First-principles data

- MgZnTe$_2$ (P$\bar{4}$m2, #115): PBE+D3 volume of the conventional unit cell 125.2 Å³, number of formula units Z 1
- Mg$_3$PdGa$_3$ (C2/m, #12): r2SCAN meta-GGA volume of the conventional unit cell (Z = 4) 502.3 Å³
- HfZr2WC4 (Cm): DFT (PBEsol) volume of the conventional unit cell (Z = 2) 188.9 Å³, volume per atom 11.81 Å³
- Li$_3$VSe$_2$S$_2$ (Cmm2, #35): r2SCAN+rVV10 volume of the conventional unit cell (Z = 2) 425.9 Å³
- NiCu$_2$Zn (P4/mmm, #123): revPBE volume of the conventional unit cell (Z = 1) 48.77 Å³
- Y2MgNiCd (Cmcm): r2SCAN meta-GGA volume of the conventional unit cell (20 atoms) 464.2 Å³
- TiIr$_3$Zn$_2$ (Cmmm, #65): r2SCAN meta-GGA volume of the conventional unit cell (Z = 4) 333.1 Å³, volume per atom 13.88 Å³
- K2AgCrCl6 (P-3m1): r2SCAN+U volume of the conventional unit cell (Z = 1) 275.3 Å³, volume per atom 27.53 Å³
- Pr$_2$OSe$_2$ (P2$_1$/c, #14): r2SCAN meta-GGA volume of the conventional unit cell 481.8 Å³, number of formula units Z 4, volume per atom 24.09 Å³
- Na$_3$ErCl$_6$ (P2$_1$/c, #14): DFT (PBEsol) volume of the conventional unit cell (20 atoms) 489.9 Å³, volume per atom 24.50 Å³
- Sr$_2$Au$_4$GaGe$_3$ (P$\bar{4}$m2, #115): r2SCAN meta-GGA volume of the conventional unit cell (Z = 1) 213.9 Å³, volume per atom 21.39 Å³
- NbMoSe$_3$Te (P3m1, #156): vdW-DF-cx volume of the conventional unit cell (6 atoms) 133.6 Å³, volume per atom 22.27 Å³
- WAlCu (I4mm, #107): r2SCAN+rVV10 volume of the conventional unit cell (Z = 2) 82.75 Å³
- AuCuAl$_2$ (P2/m, #10): DFT (PBEsol) volume of the conventional unit cell (4 atoms) 59.66 Å³
- Sc2Pt6Zn11 (R-3m): r2SCAN meta-GGA volume of the conventional unit cell (hexagonal axes) 873.8 Å³, number of formula units Z 3
- Sc$_3$Ru$_3$SiAs$_2$ (P$\bar{6}$2m, #189): r2SCAN meta-GGA volume of the conventional unit cell (Z = 1) 142.4 Å³
- ZnTe (Pmmn): PET-OMat-S (machine-learned potential) volume of the conventional unit cell (Z = 6) 387.7 Å³, volume per atom 32.31 Å³
- NiFe2SiO6 (C2/m): r2SCAN+U volume of the conventional unit cell 808.8 Å³, number of formula units Z 8
- LiNaAl$_2$Se$_4$ (Pmm2, #25): DFT (PBEsol) volume of the conventional unit cell (8 atoms) 196.8 Å³
- CaMoN2 (P63/mmc): PET-MAD-S 1.6+D3(BJ) (machine-learned potential) volume of the conventional unit cell (8 atoms) 88.95 Å³, volume per atom 11.12 Å³
- Ag$_2$TlInS$_4$ (I$\bar{4}$, #82): DFT (PBEsol) volume of the conventional unit cell (16 atoms) 390.0 Å³, volume per atom 24.37 Å³
- MoRh$_6$Al (P4/mmm, #123): HSE06 hybrid DFT volume of the conventional unit cell (Z = 1) 108.9 Å³, volume per atom 13.61 Å³
- Hf$_2$HgC (P6$_3$/mmc, #194): DFT (PBEsol) volume of the conventional unit cell 134.7 Å³, number of formula units Z 2
- MoRhIr$_2$ (Ama2, #40): r2SCAN meta-GGA volume of the conventional unit cell 228.0 Å³, number of formula units Z 4
- Rb3SeF (Pm-3m): r2SCAN+rVV10 volume of the conventional unit cell 151.0 Å³, number of formula units Z 1
- Zr3AuC2 (P63/mmc): r2SCAN meta-GGA volume of the conventional unit cell 188.6 Å³, number of atoms in the cell 12, volume per atom 15.72 Å³
- Ni3Sn (P63/mmc): DFT (PBEsol) volume of the conventional unit cell 99.28 Å³, number of formula units Z 2
- Cu5Au2Zn (I4/mmm): r2SCAN meta-GGA volume of the conventional unit cell 211.7 Å³, number of formula units Z 2
- Y$_{12}$Cu$_5$Sn (Immm, #71): r2SCAN meta-GGA volume of the conventional unit cell (36 atoms) 935.3 Å³
- CoPd$_2$Sb$_8$ (P$\bar{1}$, #2): DFT (PBEsol) volume of the conventional unit cell (Z = 1) 252.0 Å³
- Eu$_2$SrCo$_6$P$_6$ (Immm, #71): PBE+U volume of the conventional unit cell (30 atoms) 490.8 Å³
- MnZr$_2$N$_3$ (C2/m, #12): r2SCAN meta-GGA volume of the conventional unit cell 282.5 Å³, number of atoms in the cell 24